{"formula": "sodium hexafluorocobaltate(III) (Na3CoF6)", "sg": "Fm-3m, cubic", "xc": "SevenNet-0 (machine-learned potential)", "cell volume V (40 atoms) [Å³]": 522.6, "volume per atom [Å³]": 13.07}
{"formula": "Cu2LiPSe4", "sg": "I-42m, tetragonal", "xc": "r²SCANh", "volume of the unit cell (16 atoms) [Å³]": 339.3, "volume per atom [Å³]": 21.21}
{"formula": "AlFeLa2O6", "sg": "P4/mmm, tetragonal", "xc": "r2SCAN meta-GGA", "remark": "doubtful", "volume of the conventional unit cell (Z = 1) [Å³]": 114.1}
{"formula": "ZrSnTe4", "sg": "P2/m", "xc": "r²SCAN+D3(BJ)-ATM", "unit cell volume [Å³]": 195.8, "number of formula units Z": 1}